Computed values

Task: estimate the PBE+U result for Cr7PtO12 (#148).
Answer: volume of the conventional unit cell (hexagonal axes) 606.6 Å³, number of formula units Z 3 and volume per atom 10.11 Å³

Task: estimate the r²SCAN result for ZnSnP2 (P-4m2).
Answer: volume of the unit cell (4 atoms) 90.20 Å³